DFT results

[DFT-HSE06] tetragonal CsKCuBrCl6 (P42/mmc): ΔE relative to the I-4m2 configuration = -0.333 meV per atom
[rVV10] trigonal Hf3Se4Te2 (P3m1): elastic constant C33 = 42.56 GPa, elastic constant C44 = 11.27 GPa, polycrystalline Poisson's ratio ν (Hill average) = 0.237
[r2SCAN+U] rhombohedral CoMoF6 (R-3): E above hull = 0.0 meV per atom, crystal density = 4.19 g/cm³
[SevenNet-l3i5 (machine-learned potential)] orthorhombic RhAuCuZn (Pmmm): ΔHf = -0.2 eV/atom
[DFT-r2SCAN] Be2Si2As3P (C2): frequency of the most intense Raman mode = 254 1/cm, integrated intensity of the strongest Raman line as a percentage of the total = 16, scattering efficiency of the strongest Raman line = 1200 ×10⁻⁹ per cm per sr, combined scattering efficiency of all Raman-active modes = 7100 ×10⁻⁹ per cm per sr, Tr(ε∞)/3 = 9.41
[r2SCAN with HSE06's shift] amorphous Si90Ba10 oxynitride with 71% N (remark: a learned potential made the glass): computed Tauc optical gap = 4.586 eV, refractive index at 633 nm = 1.896
[DFT-r2SCAN] PtZn2Al (P63/mmc): 11 component of the elastic stiffness tensor in Voigt notation = 236 GPa, 12 component of the elastic stiffness tensor in Voigt notation = 115 GPa, 13 component of the elastic stiffness tensor in Voigt notation = 82.7 GPa, 33 component of the elastic stiffness tensor in Voigt notation = 206 GPa, 44 component of the elastic stiffness tensor in Voigt notation = 42.6 GPa
[HSE06+SOC] Na3InCl6 (P-31c), electrons: thermopower at 600 K for a doping level of 1e+18 cm⁻³ = -545 uV/K, thermopower at 600 K for a doping level of 1e+19 cm⁻³ = -348 uV/K, thermopower at 600 K for a doping level of 1e+20 cm⁻³ = -165 uV/K, thermopower at 600 K for a doping level of 1e+21 cm⁻³ = -33 uV/K